Calculated properties

ZrNbSn₂S₄Se₄ (#156) was studied in rev-vdW-DF2, where its unit cell volume (12 atoms) equals 284.7 Å³.
In₂Ga₃AlAs₆ (#3) was studied in PBEsol, where its unit cell volume equals 293.5 Å³ and its number of atoms in the cell equals 12.
Within r²SCAN, Hf₄GaC₂Se (#187) is found to have a unit cell volume of 128.4 Å³, a number of formula units Z of 1 and a volume per atom of 16.05 Å³.
UHTe₂ (#160) was studied in r2SCAN+rVV10, where its unit cell volume (hexagonal axes, Z = 3) equals 295.6 Å³.
Rb₂PtBr₅ (#139) was studied in r2SCAN+rVV10, where its unit cell volume (Z = 4) equals 1104 Å³.
ordered Al₀.₅In₀.₅O (#107) was studied in r2SCAN+D4, where its unit cell volume (8 atoms) equals 119.1 Å³.
WPt2 (Immm) was studied in r²SCAN, where its unit cell volume equals 91.02 Å³ and its number of atoms in the cell equals 6.
SnSrHfTiO6 (Pmm2) was studied in PW91, where its unit cell volume equals 136.7 Å³ and its number of atoms in the cell equals 10.